When rhombohedral SnLa2TiO6 (R-3) is calculated with GGA-PBE, the cell volume V (hexagonal axes, 30 atoms) is 445.9 Å³. We ran PET-OMAD-S (machine-learned potential) on Hg2AsBr (P3m1) and found that its cell volume V is 107.1 Å³ and its number of atoms in the cell is 4. We ran HSE on rhombohedral Nb2TaVC4 (R-3m) and found that its cell volume V (hexagonal axes) is 251.0 Å³, its number of formula units Z is 3 and its volume per atom is 10.46 Å³. We ran PET-OMAD-S (machine-learned potential) on reidite (ZrSiO4) (I4_1/a) and found that its cell volume V is 234.6 Å³ and its number of formula units Z is 4. When NaAgC2 (P4/mmm) is calculated with optB86b-vdW, the cell volume V is 72.83 Å³ and the number of atoms in the cell is 4. When B1 CeN is calculated with PET-OMat-S (machine-learned potential), the cell volume V (Z = 4) is 128.7 Å³. We ran r2SCAN+rVV10 on monoclinic CaTb2Se4 (P2/m) and found that its cell volume V (Z = 1) is 196.6 Å³. When monoclinic LaCO (C2/m) is calculated with r²SCAN, the cell volume V (12 atoms) is 207.6 Å³ and the volume per atom is 17.30 Å³.